Simulation summary

## tetragonal SrBaLi$_2$Sb$_2$ (P$\bar{4}$m2)
DFT (LDA) results
cell volume: 202.0 Å³
number of formula units Z: 1
volume per atom: 33.67 Å³

## monoclinic Co$_2$SbAsTe$_2$ (P2$_1$)
DFT-HSE06 results
cell volume: 227.3 Å³
number of atoms in the cell: 12

## cubic GaIr$_7$ (Fm$\bar{3}$m)
HSE12 results
cell volume (Z = 4): 445.3 Å³

## Bi8NiAl7(BO3)16 (C2)
DFT-r2SCAN results
cell volume (160 atoms): 2155 Å³